Simulation summary

At the MACE-MPA-0 (machine-learned potential) level, ZrIrGe (P-62m) (remark: without LO-TO splitting) shows a top optical phonon of 229 cm-1.